TlHF2 [I4/mcm] / r²SCAN / E_hull 0.0 meV atom⁻¹ / cohesive energy (E_coh) 3.37 eV atom⁻¹ / ρ_calc 6.61 g/cm^3 / formation enthalpy with spin-orbit coupling -1.778 eV atom⁻¹
Sn2MgTe3 [Fddd] / r2SCAN+rVV10 / E_hull 38 meV atom⁻¹ / cohesive energy (E_coh) 3.20 eV atom⁻¹ / ρ_calc 5.94 g/cm^3 / formation enthalpy with spin-orbit coupling -0.482 eV atom⁻¹
SrLu2S4 [Pnma] / r²SCAN / E_hull 0.0 meV atom⁻¹ / cohesive energy (E_coh) 5.60 eV atom⁻¹ / ρ_calc 5.72 g/cm^3 [measured: density 5.84 g/cm³ (CaFe2O4 type, X-ray density)]
AgNaTeSe3 [P2_1/m] / r2SCAN+rVV10 / E_hull 64 meV atom⁻¹ / cohesive energy (E_coh) 2.84 eV atom⁻¹ / ρ_calc 5.27 g/cm^3 / formation enthalpy with spin-orbit coupling -0.347 eV atom⁻¹
h-thulium orthoferrite / r2SCAN+U (remark: 4f levels left out) / E_hull 5 meV atom⁻¹ / ρ_calc 7.50 g/cm^3 / non-4f contribution to the total magnetic moment 0.00 μB per formula unit [measured: TmFeO3 (orthorhombic perovskite, Pnma): density 8.15 g/cm³]
C14H12MnN2O4S [P-1] / r2SCAN+rVV10 / E_hull 197 meV atom⁻¹ / cohesive energy (E_coh) 5.12 eV atom⁻¹ / ρ_calc 1.80 g/cm^3
YLaTe3 [Pnma] / r2SCAN+rVV10 / E_hull 12 meV atom⁻¹ / cohesive energy (E_coh) 4.99 eV atom⁻¹ / ρ_calc 6.28 g/cm^3 / formation enthalpy with spin-orbit coupling -1.767 eV atom⁻¹
Cs3Bi [Fm-3m] / r2SCAN+rVV10 / E_hull 0.0 meV atom⁻¹ / cohesive energy (E_coh) 1.76 eV atom⁻¹ / ρ_calc 5.15 g/cm^3 / formation enthalpy with spin-orbit coupling -0.529 eV atom⁻¹ [measured: density 4.92 g/cm³ (β)]